Recoil-free γ-ray resonance absorption by europium-151 in CsEu(BH₄)₃ (space group P2₁2₁2) was studied in DFT (r2SCAN), where its Eu Mössbauer isomer shift with respect to EuF₃ equals -13.9 mm/s, its Eu quadrupole coupling constant equals 2.94 mm/s, its electric field gradient V_zz at Eu equals 2.34 ×10²¹ V/m² and its Eu quadrupolar asymmetry parameter η_Q equals 0.44.
Within DFT (r2SCAN), recoil-free γ-ray resonance absorption by europium-151 in zircon-type EuCrO₄ is found to have a Eu Mössbauer isomer shift with respect to EuF₃ of -6.2 mm/s.